Simulation summary

| formula | space group | theory | cell volume (Z = 1) [Å³] |
|---|---|---|---|
| Cr8RbO16 | P-1, no. 2 | PBE+U | 298.2 |